DFT results

With PBEsol+DMFT, we obtain for Co5Pt4 (space group I4/mmm, #139) an electronic specific heat coefficient Cel/T of 188.46 mJ/(mol K²).
Calculations on CuAuSe (space group Pnma) with PET-MAD, harmonic, at constant volume, on a structure that the potential relaxed and DFT didn't yield a harmonic heat capacity at 298 K by a learned potential of 72.0 J/(mol K).